Simulation summary

Q: What does r2SCAN+U give for O3-NaCrO2 [R-3m]?
A: The largest atomic magnetic moment is 2.45 μB, the spontaneous magnetization is 0.00 T and the energy of the lowest non-ferromagnetic order relative to the ferromagnetic state is -19 meV per magnetic atom.

Q: What does r2SCAN give for KPdRhF6 [Pmmm]?
A: The largest atomic magnetic moment is 1.25 μB, the spontaneous magnetization is 0.00 T and the energy of the lowest non-ferromagnetic order relative to the ferromagnetic state is -149 meV per magnetic atom.

Task: estimate the r2SCAN+U result for GdTiSbO6 [P312] (remark: the magnetic order is undecided).
Answer: largest atomic magnetic moment 6.88 μB, spontaneous magnetization 0.71 T and energy of the lowest non-ferromagnetic order relative to the ferromagnetic state 0.0 meV per magnetic atom

Task: estimate the r2SCAN result for CuNb4N5 [P-6m2] (remark: the magnetic order is undecided).
Answer: largest atomic magnetic moment 0.18 μB, spontaneous magnetization 0.10 T, magnitude of the spin polarization at the Fermi level 17 % and energy of the lowest non-ferromagnetic order relative to the ferromagnetic state 4 meV per magnetic atom